First-principles data

* Pd3Te8 [R-3], +2.4% uniaxial strain along [0001]: DFT-HSE06 calculated band gap 0.00 eV